{"formula": "V2S2SeTe", "sg": "P3m1", "case": "In substituting for V (next to 3 Se and 3 Te), 25% In", "xc": "HSE03", "total spin moment per cell [Bohr magnetons]": 3.239, "largest local spin magnetic moment μ_spin [Bohr magnetons]": 1.218}